First-principles data

* Ca6Sn2ON [Fm-3m, No. 225]: r²SCAN superconducting critical temperature Tc at μ* = 0.10 0.00 K, superconducting critical temperature Tc at μ* = 0.16 0.00 K
* BaIr2GaAs [I4mm, No. 107]: r²SCAN superconducting critical temperature Tc at μ* = 0.10 0.00 K, superconducting critical temperature Tc at μ* = 0.16 0.00 K